Formula, Space group, Theory, Remark, Result
orthorhombic ordered Cs₂AgSb₀.₅P₀.₅, "Amm2, #38", r2SCAN+rVV10, -, unit cell volume (16 atoms) 598.9 Å³
triclinic PdAu₄Sn, "P-1, #2", PET-OMat-S (machine-learned potential), -, unit cell volume 110.0 Å³; number of formula units Z 1; volume per atom 18.33 Å³
orthorhombic HgCdSBr, "Cmmm, #65", r2SCAN-L, -, unit cell volume 900.8 Å³; number of formula units Z 8
rhombohedral ordered FeGe₀.₂₅Si₀.₇₅, "R3, #146", DFT (LDA), -, "unit cell volume (hexagonal axes, 24 atoms) 259.8 Å³"
La32GeN31, Pm-3m, DFT-r2SCAN, -, unit cell volume (64 atoms) 1213 Å³
tetragonal TaNbO₅, "I4mm, #107", PET-OMAD-S (machine-learned potential), -, unit cell volume (14 atoms) 263.5 Å³
monoclinic CsLiHfBr₄Cl₂, "C2, #5", rev-vdW-DF2, -, unit cell volume (18 atoms) 631.9 Å³
monoclinic KOsBeH₇, "C2, #5", DFT-r2SCAN, -, unit cell volume 504.0 Å³; number of atoms in the cell 40
Sr2ZrTiO6, Fm-3m, DFT (LDA), -, unit cell volume (40 atoms) 504.1 Å³
hexagonal Mg₃Y₃Zn₂Al, "P-62m, #189", PET-OMat-S (machine-learned potential), doubtful: it relaxed to a cell whose proportions differ from the given one's by over 8%, unit cell volume (9 atoms) 207.9 Å³
V2NbTe6, C2/m, DFT-PBEsol, -, unit cell volume (18 atoms) 434.3 Å³
CV2, P-3m1, MACE-MPA-0 (machine-learned potential), -, unit cell volume 32.68 Å³; number of atoms in the cell 3
rhombohedral V₃C₂, "R-3c, #167", PET-OMat-S (machine-learned potential), -, unit cell volume (hexagonal axes) 309.0 Å³; number of atoms in the cell 30
cubic YRhTe, "F-43m, #216", SCAN+rVV10, -, unit cell volume 268.2 Å³; number of formula units Z 4; volume per atom 22.35 Å³
Ba2SrZr2PbO9, P-3m1, SCAN, -, unit cell volume 224.2 Å³; number of atoms in the cell 15; volume per atom 14.94 Å³
Y2Ag3MgSe6, C2/m, DFT-r2SCAN, -, unit cell volume (24 atoms) 568.1 Å³
tetragonal Zr₂TiFe₂Cu, "I4/mmm, #139", DFT-r2SCAN, -, unit cell volume 366.9 Å³; number of atoms in the cell 24
monoclinic NaH₃As₂O₇, "C2/m, #12", DFT-r2SCAN, -, unit cell volume 577.2 Å³; number of atoms in the cell 52
monoclinic C₁₁H₂₁NO₇, "P2₁, #4", r2SCAN+rVV10, -, unit cell volume 649.6 Å³; number of formula units Z 2
orthorhombic AlVO₄ (aluminium vanadate), "Cmcm, #63", r2SCAN+U, -, unit cell volume 258.2 Å³; number of atoms in the cell 24; volume per atom 10.76 Å³
monoclinic Cu₂TlAlSe₄, "C2, #5", MACE-MPA-0 (machine-learned potential), -, unit cell volume 389.4 Å³; number of atoms in the cell 16
cubic Mn₃AlC, "Pm-3m, #221", PET-OMat-S (machine-learned potential), -, unit cell volume (Z = 1) 54.80 Å³
orthorhombic TlGaSTe, "Fmmm, #69", SevenNet-0 (machine-learned potential), -, unit cell volume 904.1 Å³; number of formula units Z 8; volume per atom 28.25 Å³
tetragonal Cr₄NbGa₃, "I4/mmm, #139", PET-OMat-S (machine-learned potential), -, unit cell volume 229.6 Å³; number of atoms in the cell 16